monoclinic KZnVCl6 [C2/c, #15] | r2SCAN+U+rVV10 | absolute value of the nuclear quadrupole coupling constant of zinc: 3.12 MHz | highest pure quadrupole resonance frequency of zinc: 0.933 MHz | principal component of the electric field gradient at the vanadium site: 6.68 ×10²¹ V/m² | EFG asymmetry (V): 0.86 | absolute value of the nuclear quadrupole coupling constant of vanadium: 8.40 MHz | highest pure quadrupole resonance frequency of vanadium: 1.66 MHz
trigonal RbFeOsO6 [P312, #149] | r2SCAN+U | highest spin moment in any atom-centred sphere: 3.92 Bohr magnetons
orthorhombic Mg5Ir2Cu [Pbam, #55] | r2SCAN | plasma energy ħω_p: 3.73 eV | rms Fermi velocity ⟨v_F²⟩^(1/2): 5.03 ×10⁵ m/s | interconnect figure of merit ρλ: 19.8 ×10⁻¹⁶ Ω m² | minimum plasma energy ħω_p: 3.39 eV | highest plasma frequency ω_p in any direction: 4.32 eV | ρλ product along the best axis: 16.5 ×10⁻¹⁶ Ω m²
BeSiP2 [I-42d], Al on Be's site, in the growth that favours it most | r2SCAN with HSE06 band edges | formation energy ΔE_f with the Fermi level at the center of the bandgap: 0.07 eV
trigonal NiIr2F9(0001) surface [P321, #150], a half-occupied layer of F termination above Ir, 3 F and Ni | r2SCAN | surface energy: 0.67 J m⁻²
monoclinic Ba2SiSe4 [P2_1/m, #11] | r2SCAN+rVV10 | stiffness coefficient c44: 20.0 GPa | stiffness coefficient c55: 22.1 GPa | stiffness coefficient c66: 11.6 GPa | stiffness coefficient c15: -15.5 GPa | stiffness coefficient c25: 0.7 GPa | stiffness coefficient c35: 2.0 GPa
tetragonal SmZn12 [I4/mmm, #139] | r2SCAN | CIELAB lightness L*: 85 | CIE a*: -2 | CIELAB b*: -4 | C* value in CIELAB color space: 5
a-Sb0.5Te0.2Se0.17Ge0.13 | r2SCAN+rVV10 (remark: a learned potential made the glass) | gravimetric density: 5.781 g/cm³ | elastic modulus: 27.792 GPa | ⟨CN⟩: 2.893 | mean bond distance: 2.772 Å | formation energy: 0.016 eV/atom
La2Cr2C2N [C2/m] | r2SCAN | mean local plus induced spin moment per Cr atom: 1.21 Bohr magnetons
chalcopyrite-type NaPN2, electron transport | r2SCAN + spin-orbit coupling | maximum power factor per unit relaxation time (PF/τ) for Seebeck magnitudes ≥ 100 μV/K at 900 K: 22 ×10¹⁰ W/(m K² s)
amorphous Ta82Ti18 oxide | r2SCAN+rVV10 (remark: a learned potential made the glass; this method failed its lab check; its conductivities tend to be low) | κ_AF at 300 K: 0.694 W/(m·K) | D_th at 300 K: 0.313 mm²/s
Ag3Al5 [Cm], -2% biaxial strain in the (001) plane | PBEsol | electronic density of states near the Fermi level (within about 0.2 eV): 0.255 states/eV per atom | total energy per atom referenced to zero strain: 7.112 meV/atom | average in-plane stress (tensile positive): -3.772 GPa
orthorhombic SrCa2Pt2 [Cmc2_1, #36] | r2SCAN | reflectance at a wavelength of 450 nm: 34 % | reflectance at a wavelength of 550 nm: 41 % | reflectance at a wavelength of 633 nm: 48 % | reflectance at a wavelength of 650 nm: 48 %
monoclinic Sr2ZrF8 [C2/m, #12] | r2SCAN | hydrostatic bulk modulus: 53.1 GPa
WSe2(0001) covered by NaInSe2(11-20) | r2SCAN+rVV10 | ideal work of separation: 0.285 J m⁻² | shortest interfacial contact distance: 3.44 Å | interface dipole: 0.00706 eV
La3FeAl3Ge2 [P-62m] | r2SCAN | plasma energy ħω_p: 0.64 eV | rms Fermi velocity ⟨v_F²⟩^(1/2): 1.46 ×10⁵ m/s | interconnect figure of merit ρλ: 205 ×10⁻¹⁶ Ω m² | minimum plasma energy ħω_p: 0.55 eV | highest plasma frequency ω_p in any direction: 0.79 eV | ρλ product along the best axis: 135 ×10⁻¹⁶ Ω m²
orthorhombic MnFe2Sn3 [Cmmm, #65] | r2SCAN | net magnetization: 1.26 μB/atom
film of BaTe(100) on GaAs(100) | r2SCAN+rVV10 with HSE06 band edges | valence band lineup (film measured from the substrate): -0.917 eV | conduction band lineup (film measured from the substrate): -0.180 eV
tetragonal Fr2RbTaPo4 [I-42m, #121] | r2SCAN+rVV10 shifted to the HSE06 gap | static refractive index n(0): 2.40 | electronic part of the relative permittivity (ε_el): 5.74 | index of refraction at 589 nm: 2.90 | Δn (long-wavelength limit): 0.027 | birefringence (λ = 589 nm): 0.009 | energy at which direct absorption first reaches 1 per micrometre: 1.85 eV
monoclinic KMgCoCl5 [C2/c, #15] | HSE06 | computed minimum direct band gap: 4.81 eV
hexagonal Ti5Ga3S [P6_3/mcm, #193] | r2SCAN | absolute value of the nuclear quadrupole coupling constant of sulfur: 3.86 MHz | highest pure quadrupole resonance frequency of sulfur: 1.93 MHz
trigonal YAu2ZnAl2 [P-3m1, #164] | r2SCAN | partial DOS of Y 4d states at E_F per eV and Y atom: 1.01 | partial DOS of Au 5d states at E_F per eV and Au atom: 0.10 | partial DOS of Zn 3d states at E_F per eV and Zn atom: 0.012 | partial DOS of Al 3p states at E_F per eV and Al atom: 0.44
orthorhombic InWO4 [Cmmm, #65], at 300 K | r2SCAN+U | median phonon group velocity (heat-carrying modes, minimum-κ direction): 2.4 km s⁻¹ | median heat-carrier lifetime in the least thermally conductive direction: 17 ps
HfCoAs [F-43m] | r2SCAN | rms vibrational amplitude of hafnium along a single axis at T = 298 K: 0.057 Å | rms vibrational amplitude of cobalt along a single axis at T = 298 K: 0.061 Å | rms vibrational amplitude of arsenic along a single axis at T = 298 K: 0.061 Å
Ta2Se(001) covered by ZrTe2(0001) | r2SCAN+rVV10 | ideal work of separation: 0.447 J m⁻² | shortest interfacial contact distance: 3.60 Å | contact potential V_c: 1.27 eV
tetragonal La5Zn2Si [I4/mcm, #140] | r2SCAN | volumetric mass density: 6.21 g/cm³
C4H6AuF6N2P [Pa-3], +2% uniaxial strain along [110], other dimensions held | r2SCAN+D3(BJ) (remark: doubtful: the cells may differ in a second way, such as a distortion that only some of them made, so their differences needn't come from the stated change) | hole effective mass m_h* harmonically averaged over directions: 8.143 mₑ | total energy per atom referenced to zero strain: -0.308 meV/atom
Mg2Rh5GeSi2 [P4/mbm] | r2SCAN | bare intraband plasma frequency ħω_p: 3.44 eV | lowest bare plasma energy over all polarisations: 2.24 eV | energy of the lowest-lying plasmon: 19.33 eV | Q_LSP (−ε′/ε″) at 633 nm: 0.00 | solar absorptance α_s (opaque): 44 % | fraction of daylight transmitted by a 10-nm-thick film: 29 %
Ni(111) deposited on InTaO4(010) | r2SCAN+rVV10 (remark: this method failed a lab check: a work of adhesion's change between two substrates) | ideal work of separation: 1.72 J m⁻² | work of adhesion (capped at twice the metal surface energy): 1.72 J m⁻² | wetting angle: 108 deg
hauerite (MnS2) [Pa-3, #205] | r2SCAN | net magnetization: 0.00 μB/atom
orthorhombic LaPdO3 [Pnma, #62] | r2SCAN | bare intraband plasma frequency ħω_p: 3.36 eV | lowest bare plasma energy over all polarisations: 1.92 eV | energy of the lowest-lying plasmon: 12.04 eV | solar absorptance α_s (opaque): 62 % | fraction of daylight transmitted by a 10-nm-thick film: 54 % | energy width ΔE of the hyperbolic window: 0.35 eV
MgZn3O4 [Cm] | r2SCAN | volumetric mass density: 5.00 g/cm³ | energy relative to the most stable decomposition products: 25 meV/atom | cohesive energy: 4.13 eV/atom